| compound | space group | theory | k (film, λ = 248 nm) | 248 nm refractive index (RI) of the film |
|---|---|---|---|---|
| CuPdO3 | P-1 | r²SCAN+U with the gap of HSE06, with independent particles | 2.39 | 2.45 |
| In₆ReO₁₂ | R-3 | r²SCAN with the gap of HSE06, with independent particles | 1.15 | 2.05 |